{"compound": "CaZn2F6", "space_group": "P-31m, No. 162", "method": "r2SCAN", "total magnetization [μB per formula unit]": 0.00}
{"compound": "Mn4Rh4PdSb", "space_group": "C2/m, No. 12", "method": "r²SCAN+rVV10", "total magnetization [μB per formula unit]": 18.95}
{"compound": "LiMgCl3", "space_group": "P21/m, No. 11", "method": "r²SCAN+rVV10", "total magnetization [μB per formula unit]": 0.00}
{"compound": "RhTc2O8", "space_group": "C2/m", "method": "r²SCAN+rVV10", "total magnetization [μB per formula unit]": 0.00}
{"compound": "M'-GdTaO4", "method": "M06-SX", "remark": "other calculations of this phase find no net moment", "total magnetization [μB per formula unit]": 7.00}
{"compound": "MnNi6Ir2", "space_group": "P-1", "method": "r2SCAN", "total magnetization [μB per formula unit]": 8.56}
{"compound": "MoGaOCl4", "space_group": "C2, No. 5", "method": "r²SCAN+rVV10", "remark": "another spin order may be lower", "total magnetization [μB per formula unit]": 1.00}
{"compound": "Mn3NiSn8", "space_group": "P422", "method": "PBEsol", "remark": "not the ground state", "total magnetization [μB per formula unit]": 5.60}